Calculated properties

At the r²SCAN level, KNpN₂ in C2/m shows a hole eff. mass (b direction) of 32 m_e and an effective hole mass 13° away from the [101] direction of 49 m_e.